Calculated properties

Q: What does HSE06+D3 give for SbTeI [R3m]?
A: The unit cell volume (hexagonal axes) is 305.4 Å³, the number of formula units Z is 3 and the volume per atom is 33.93 Å³.

Q: What does PBEsol give for Fe5Sn2Si [No. 65] (remark: not the ground state)?
A: The unit cell volume is 200.4 Å³ and the number of formula units Z is 2.

Q: What does PET-OMat-S (machine-learned potential) give for Sn5SSe2Te2 [No. 8]?
A: The unit cell volume (20 atoms) is 590.7 Å³.

Q: What does r²SCAN give for Y4Cu4O4SeS3 [No. 107]?
A: The unit cell volume (32 atoms) is 494.8 Å³ and the volume per atom is 15.46 Å³.

Q: What does PBEsol give for Ga3B2As5 [No. 119]?
A: The unit cell volume (20 atoms) is 373.6 Å³ and the volume per atom is 18.68 Å³.

Task: estimate the PBE0 result for AgCd2GaSe4 [No. 121].
Answer: unit cell volume 431.8 Å³ and number of formula units Z 2

Task: estimate the optPBE-vdW result for LaC [No. 139].
Answer: unit cell volume 81.59 Å³ and number of formula units Z 2

Task: estimate the PET-OMat-S (machine-learned potential) result for PbGe3Se2Te2 [No. 42].
Answer: unit cell volume 929.9 Å³ and number of formula units Z 4

Q: What does PBEsol give for Cd3S2Se [No. 156]?
A: The unit cell volume (Z = 2) is 310.9 Å³.

Task: estimate the LAK result for PbSnSSe [No. 123].
Answer: unit cell volume 115.2 Å³ and number of atoms in the cell 4

Q: What does r²SCAN give for Cs2Hg2O3 [No. 44]?
A: The unit cell volume (Z = 2) is 418.9 Å³ and the volume per atom is 29.92 Å³.

Task: estimate the PBEsol result for CdZnSc4O8 [No. 216].
Answer: unit cell volume 693.4 Å³, number of atoms in the cell 56 and volume per atom 12.38 Å³

Q: What does PBEsol+D3(BJ)-ATM+SOC give for IrSF [No. 156]?
A: The unit cell volume is 44.29 Å³ and the number of atoms in the cell is 3.

Q: What does r²SCAN give for ZrV2O7 [No. 205]?
A: The unit cell volume is 708.4 Å³ and the number of formula units Z is 4.

Q: What does PBEsol give for Zr3Si5C8 [No. 156]?
A: The unit cell volume is 199.2 Å³ and the number of formula units Z is 1.

Task: estimate the MACE-MPA-0 (machine-learned potential) result for Sc2InP [No. 166].
Answer: unit cell volume (hexagonal axes, 12 atoms) 265.8 Å³ and volume per atom 22.15 Å³

Q: What does HSEsol give for KLiCu2Si4O12 [No. 12]?
A: The unit cell volume is 466.8 Å³, the number of formula units Z is 2 and the volume per atom is 11.67 Å³.

Q: What does PBE+D3(BJ) give for HfTiF8 [No. 3]?
A: The unit cell volume (10 atoms) is 146.6 Å³.

Q: What does CHGNet 0.3.0 (machine-learned potential) give for Ba3MnBi2O9 [No. 164]?
A: The unit cell volume (Z = 1) is 235.3 Å³.

Task: estimate the r2SCAN+rVV10 result for ZrAsF [No. 7].
Answer: unit cell volume 922.3 Å³, number of formula units Z 18 and volume per atom 17.08 Å³

Q: What does PET-OMAD-S+D3(BJ) (machine-learned potential) give for InGa2Sb3 [No. 119]?
A: The unit cell volume is 352.6 Å³, the number of atoms in the cell is 12 and the volume per atom is 29.39 Å³.

Task: estimate the r²SCAN result for WMo3N4 [No. 2].
Answer: unit cell volume 80.05 Å³ and number of formula units Z 1

Q: What does PBE give for alpha-GaF3?
A: The unit cell volume (hexagonal axes) is 300.2 Å³, the number of formula units Z is 6 and the volume per atom is 12.51 Å³.

Q: What does r2SCAN+rVV10 give for Na2Fe2Cl9 [No. 2]?
A: The unit cell volume is 345.3 Å³ and the number of formula units Z is 1.